{"formula": "(211)-oriented tetragonal Er2MgSi2 surface", "sg": "P4/mbm, tetragonal", "xc": "r²SCAN", "work function Φ [eV]": 3.64}
{"formula": "monoclinic InAl2Sb3", "sg": "Cc, monoclinic", "case": "Sb on the Al site, site at 0.0 0.42 1.0, multiplicity 4, Wyckoff letter a", "xc": "r2SCAN+rVV10 with HSE06 band edges", "E(-1/-2) - E_VBM [eV]": 1.57, "E_CBM - E(-1/-2) [eV]": 0.04}